Calculated properties

At the r2SCAN and r2SCAN+rVV10 level, tetragonal lead(II) oxide shows a low-frequency dielectric constant of 15.8. In experiments on it, the static permittivity is 25.9 (tetragonal, 298 K). According to PBEsol, LiGdPtGe2 in I-4m2 has a heat of formation of -0.85 eV/atom.